DFT results

Y2GeRuO8 (C2) by r2SCAN and HSE06 → electronic permittivity 4.80, ionic permittivity 31.3, refractive index 2.19, birefringence 0.153, reflectance below the gap 0.139, electronic polarisability 18.9 Å³ per formula unit
lapieite (CuNiSbS<sub>3</sub>), Ni-on-Cu antisite defect by r2SCAN with HSE06 band edges → zero phonon line (electron capture at charge +1) 0.71 eV, relaxation energy (electron capture at charge +1) 0.08 eV, emission peak if radiative (electron capture at charge +1) 0.63 eV, emission width at 300 K (electron capture at charge +1) 0.15 eV
DyPtSn (P-62m, no. 189) by r²SCAN → density 12.27 g/cm³, energy above competing phases -151 meV/atom, states at Fermi level 0.29 per eV per atom
ordered ZnS<sub>0.5</sub>Se<sub>0.25</sub>Te<sub>0.25</sub> (P3m1, no. 156) by BEEF-vdW (remark: without LO-TO splitting) → highest zone-center phonon frequency 311 cm-1